Simulation summary

At the MACE-MPA-0 (machine-learned potential) level, HfTi2Cu2NiAl3 [Amm2] shows a unit cell volume (Z = 2) of 272.7 Å³ and a volume per atom of 15.15 Å³.
According to GGA-PBEsol, In2CS [No. 160] has a unit cell volume (hexagonal axes, Z = 3) of 246.3 Å³ and a volume per atom of 20.53 Å³.
At the PET-OMat-S (machine-learned potential) level, ordered Cd0.5Hg0.5S [No. 31] shows a volume of the conventional unit cell (8 atoms) of 212.4 Å³ and a volume per atom of 26.55 Å³.
According to HSE, Nb4Pt [No. 69] has a unit cell volume (20 atoms) of 344.1 Å³ and a volume per atom of 17.21 Å³.
At the r²SCAN level, ScTiN2 [No. 166] shows a unit-cell volume (hexagonal axes) of 123.5 Å³ and a number of formula units Z of 3.
At the r²SCAN level, KNi5InN2 [No. 123] shows a unit cell volume of 127.5 Å³ and a number of atoms in the cell of 9.
At the r2SCAN0 level, Rb3ReO5 [No. 14] shows a cell volume V of 785.5 Å³ and a number of formula units Z of 4.
According to PET-OMat-S (machine-learned potential), LaTi2TaO8 [No. 119] has a volume of the conventional unit cell of 321.8 Å³, a number of formula units Z of 2 and a volume per atom of 13.41 Å³.
According to rVV10, C26H20N2O4Se4 [No. 15] has a cell volume of 2479 Å³ and a number of atoms in the cell of 224.
According to MACE-MPA-0 (machine-learned potential), HgSiN2 [No. 156] has a unit cell volume of 50.08 Å³ and a number of atoms in the cell of 4.
At the r²SCAN level, SrZr3O4F6 [No. 225] shows a cell volume V of 1305 Å³ and a number of atoms in the cell of 112.
According to r²SCAN, Mg3Sc2UN6 [No. 12] has a cell volume V (Z = 2) of 277.0 Å³.
According to HSE, Sc4PdAg3 [P4/mmm] has a volume of the unit cell of 157.4 Å³, a number of formula units Z of 1 and a volume per atom of 19.68 Å³.
According to GGA-PBEsol, InAl3As4 [Amm2] has a cell volume of 386.2 Å³, a number of atoms in the cell of 16 and a volume per atom of 24.14 Å³.
At the GGA-PBE level, monticellite (calcium magnesium orthosilicate) [No. 62] shows a unit cell volume of 350.6 Å³, a number of atoms in the cell of 28 and a volume per atom of 12.52 Å³.
At the GGA-PBEsol level, bismuth tetrathiophosphate (BiPS4) [No. 73] shows a unit cell volume of 2227 Å³, a number of atoms in the cell of 96 and a volume per atom of 23.20 Å³.
At the r²SCAN level, K5(CN2)3 [No. 229] shows a unit cell volume of 504.0 Å³ and a number of atoms in the cell of 28.
According to r2SCAN+rVV10, Bi4Te5 [No. 164] has a unit cell volume (54 atoms) of 1892 Å³ and a volume per atom of 35.03 Å³.
According to PET-OMat-S (machine-learned potential), GaBAsSb [No. 25] has a conventional cell volume (Z = 1) of 84.51 Å³.
At the r²SCAN level, Pd5Ni [P4/mmm] shows a conventional cell volume (Z = 1) of 85.75 Å³.
According to GGA-PBE, MgHfRh2 [No. 225] has a cell volume (Z = 4) of 259.4 Å³.
According to PET-OMAD-S (machine-learned potential), Zr5TiZn4 [P4/mmm] (remark: doubtful: it relaxed to a cell whose proportions differ from the given one's by over 8%) has a unit cell volume (10 atoms) of 182.4 Å³.
At the PET-MAD-S 1.6 (machine-learned potential) level, Be2Zn3SeSTe3 [Pm] shows a unit cell volume (Z = 2) of 464.2 Å³.
At the r²SCAN level, Na2PtAs2 [No. 127] shows a cell volume V (Z = 2) of 198.4 Å³.
According to DFT-LDA, Bi2Sb2Se3Te3 [C2/m] has a unit cell volume of 593.2 Å³, a number of formula units Z of 2 and a volume per atom of 29.66 Å³.
According to r²SCAN, Tl4BSe3Cl [No. 160] has a unit cell volume (hexagonal axes, Z = 3) of 821.6 Å³.
At the r2SCAN+D3(BJ)-ATM level, Y2AlN3 [Immm] shows a unit-cell volume (12 atoms) of 151.7 Å³ and a volume per atom of 12.65 Å³.
According to GGA-PBEsol, TiNiCuAl [P63mc] has a unit-cell volume of 106.3 Å³ and a number of atoms in the cell of 8.
According to r²SCAN, Hf2InAl [P4/mmm] has a conventional cell volume of 80.04 Å³ and a number of atoms in the cell of 4.
According to BEEF-vdW, θ-aluminium oxide [No. 12] has a unit-cell volume (20 atoms) of 193.7 Å³.
At the rVV10 level, scandium(I) chloride (ScCl) [No. 166] shows a unit cell volume (hexagonal axes) of 280.7 Å³ and a number of formula units Z of 6.
At the GGA-PBEsol level, RuRhCo [No. 25] shows a unit cell volume of 75.01 Å³ and a number of formula units Z of 2.